CaCuIn (space group Pnma) by r2SCAN → electric field gradient V_zz at Ca 1.32 ×10²¹ V/m², Ca-site field-gradient asymmetry parameter 0.31, unsigned quadrupole coupling constant (QCC) of Ca 1.30 MHz, highest pure quadrupole resonance frequency of calcium 0.276 MHz, electric field gradient V_zz at Cu 3.92 ×10²¹ V/m², Cu-site field-gradient asymmetry parameter 0.15
monoclinic CaCrO(AsO4) (space group C2/c) by r2SCAN+U → electric field gradient V_zz at Ca 5.53 ×10²¹ V/m², Ca-site field-gradient asymmetry parameter 0.75, unsigned quadrupole coupling constant (QCC) of Ca 5.45 MHz, highest pure quadrupole resonance frequency of calcium 1.10 MHz, electric field gradient V_zz at Cr -14.1 ×10²¹ V/m², Cr-site field-gradient asymmetry parameter 0.01
rhombohedral Tl4CeY3S8 (space group R-3m) by r2SCAN+rVV10 → electric field gradient V_zz at Y 1.96 ×10²¹ V/m², Y-site field-gradient asymmetry parameter 0.34
tetragonal TlBaPaS4 (space group I4mm) by r2SCAN+rVV10 → electric field gradient V_zz at Pa -12.6 ×10²¹ V/m², Pa-site field-gradient asymmetry parameter 0.00
tetragonal MnCo2AuN (space group P4/mmm) by r2SCAN → electric field gradient V_zz at Mn -5.18 ×10²¹ V/m², Mn-site field-gradient asymmetry parameter 0.00, unsigned quadrupole coupling constant (QCC) of Mn 41.3 MHz, highest pure quadrupole resonance frequency of manganese 12.4 MHz, electric field gradient V_zz at Co 4.11 ×10²¹ V/m²
Ni5GeSe2 (space group I4/mmm) by r2SCAN+rVV10 → electric field gradient V_zz at Ge -1.59 ×10²¹ V/m², Ge-site field-gradient asymmetry parameter 0.00, unsigned quadrupole coupling constant (QCC) of Ge 7.51 MHz, highest pure quadrupole resonance frequency of germanium 1.25 MHz, electric field gradient V_zz at Se -2.87 ×10²¹ V/m², Se-site field-gradient asymmetry parameter 0.00
La2SiP4 (space group P21/m) by r2SCAN → electric field gradient V_zz at Si 2.75 ×10²¹ V/m², Si-site field-gradient asymmetry parameter 0.35
YAgZn10 (space group Pmmm) by r2SCAN → electric field gradient V_zz at Y -1.83 ×10²¹ V/m², Y-site field-gradient asymmetry parameter 0.32, electric field gradient V_zz at Ag 3.53 ×10²¹ V/m², Ag-site field-gradient asymmetry parameter 0.10
monoclinic MgFe3O(PO4)3 (space group P2_1/m) by r2SCAN+U → electric field gradient V_zz at Mg -1.54 ×10²¹ V/m², Mg-site field-gradient asymmetry parameter 0.11, unsigned quadrupole coupling constant (QCC) of Mg 7.42 MHz, highest pure quadrupole resonance frequency of magnesium 2.22 MHz
monoclinic Rb4CuF7 (space group C2/m) by r2SCAN → electric field gradient V_zz at Cu 11.4 ×10²¹ V/m², Cu-site field-gradient asymmetry parameter 0.13, unsigned quadrupole coupling constant (QCC) of Cu 60.7 MHz, highest pure quadrupole resonance frequency of copper 30.4 MHz
cubic BaMg3Pt (space group Pm-3m) by r2SCAN → electric field gradient V_zz at Ba 0.00 ×10²¹ V/m², electric field gradient V_zz at Mg -3.87 ×10²¹ V/m², Mg-site field-gradient asymmetry parameter 0.00, unsigned quadrupole coupling constant (QCC) of Mg 18.6 MHz, highest pure quadrupole resonance frequency of magnesium 5.59 MHz, electric field gradient V_zz at Pt 0.00 ×10²¹ V/m²
Cs2AuCl (space group Cmcm) by r2SCAN+rVV10 → electric field gradient V_zz at Cl -0.39 ×10²¹ V/m², Cl-site field-gradient asymmetry parameter 0.03, unsigned quadrupole coupling constant (QCC) of Cl 0.772 MHz, highest pure quadrupole resonance frequency of chlorine 0.386 MHz
ScNiRh4In2 (space group P4/mmm) by r2SCAN → electric field gradient V_zz at Sc -0.04 ×10²¹ V/m², Sc-site field-gradient asymmetry parameter 0.00, unsigned quadrupole coupling constant (QCC) of Sc 0.226 MHz, highest pure quadrupole resonance frequency of scandium 0.048 MHz, electric field gradient V_zz at Ni 8.62 ×10²¹ V/m², Ni-site field-gradient asymmetry parameter 0.00
monoclinic C28H22CuF12N8OP2 (space group C2) by r2SCAN+rVV10 → electric field gradient V_zz at Cu 12.3 ×10²¹ V/m², Cu-site field-gradient asymmetry parameter 0.45, unsigned quadrupole coupling constant (QCC) of Cu 65.5 MHz, highest pure quadrupole resonance frequency of copper 33.8 MHz, electric field gradient V_zz at P 0.65 ×10²¹ V/m², P-site field-gradient asymmetry parameter 0.25
orthorhombic Y2GaSe (space group Cmcm) by r2SCAN → electric field gradient V_zz at Ga -4.87 ×10²¹ V/m², Ga-site field-gradient asymmetry parameter 0.50, unsigned quadrupole coupling constant (QCC) of Ga 20.1 MHz, highest pure quadrupole resonance frequency of gallium 10.5 MHz, electric field gradient V_zz at Se -4.52 ×10²¹ V/m², Se-site field-gradient asymmetry parameter 0.42
monoclinic Ca5SnS6 (space group C2/m) by r2SCAN → electric field gradient V_zz at Sn 0.41 ×10²¹ V/m², Sn-site field-gradient asymmetry parameter 0.01